Computed values

We ran r²SCAN on Lu$_{2}$Mo$_{2}$C$_{3}$ (space group C2/m) and found that its reflectivity (450 nm) is 42 %, its reflectivity (550 nm) is 46 %, its reflectivity (633 nm) is 46 % and its reflectivity (650 nm) is 46 %.
When PtAu$_{2}$Zn$_{7}$ (space group P3m1) is calculated with r²SCAN, the reflectivity (450 nm) is 62 %, the reflectivity (550 nm) is 82 %, the reflectivity (633 nm) is 87 % and the reflectivity (650 nm) is 87 %.
We ran r²SCAN on Cu$_{2}$InSnS$_{4}$ (space group I-42m) and found that its reflectivity (450 nm) is 26 %, its reflectivity (550 nm) is 23 %, its reflectivity (633 nm) is 19 % and its reflectivity (650 nm) is 21 %.
We ran r²SCAN on BaNi$_{2}$Cu (space group R-3m) and found that its reflectivity (450 nm) is 48 %, its reflectivity (550 nm) is 53 %, its reflectivity (633 nm) is 57 % and its reflectivity (650 nm) is 58 %.
We ran r²SCAN on Pd$_{7}$Cu$_{4}$Sn (space group P-3m1) and found that its reflectivity (450 nm) is 54 %, its reflectivity (550 nm) is 60 %, its reflectivity (633 nm) is 64 % and its reflectivity (650 nm) is 65 %.
When Ba$_{2}$Ag$_{3}$ZnSb$_{4}$ (space group P-4m2) is calculated with r²SCAN+rVV10, the reflectivity (450 nm) is 50 %, the reflectivity (550 nm) is 42 %, the reflectivity (633 nm) is 40 % and the reflectivity (650 nm) is 40 %.
We ran r²SCAN on NdRhSn (space group P-62m) and found that its reflectivity (450 nm) is 47 %, its reflectivity (550 nm) is 53 %, its reflectivity (633 nm) is 47 % and its reflectivity (650 nm) is 46 %.
When Ca2Ni4SnSi (space group P-3m1) is calculated with r²SCAN, the reflectivity (450 nm) is 50 %, the reflectivity (550 nm) is 43 %, the reflectivity (633 nm) is 49 % and the reflectivity (650 nm) is 50 %.
We ran r²SCAN+rVV10 on Ba$_{2}$AuBi$_{2}$ (space group C2/m) and found that its reflectivity (450 nm) is 43 %, its reflectivity (550 nm) is 44 %, its reflectivity (633 nm) is 44 % and its reflectivity (650 nm) is 45 %.
When La$_{3}$Pd$_{4}$Ag$_{2}$ (space group C2/m) is calculated with r²SCAN, the reflectivity (450 nm) is 46 %, the reflectivity (550 nm) is 45 %, the reflectivity (633 nm) is 48 % and the reflectivity (650 nm) is 49 %.
We ran r²SCAN on Sr2Pt4AlSi3 (space group P-4m2) and found that its reflectivity (450 nm) is 49 %, its reflectivity (550 nm) is 58 %, its reflectivity (633 nm) is 61 % and its reflectivity (650 nm) is 62 %.
When CaAu$_{4}$Zn$_{2}$Ga (space group R-3m) is calculated with r²SCAN, the reflectivity (450 nm) is 76 %, the reflectivity (550 nm) is 66 %, the reflectivity (633 nm) is 69 % and the reflectivity (650 nm) is 69 %.